Simulation summary

W8TcSi [P4/nmm, no. 129] was studied in r2SCAN, where its unit-cell volume equals 307.6 Å³ and its number of atoms in the cell equals 20. CsYCdS3 [R3m, no. 160] was studied in r2SCAN, where its volume of the unit cell (hexagonal axes, Z = 3) equals 502.9 Å³ and its volume per atom equals 27.94 Å³.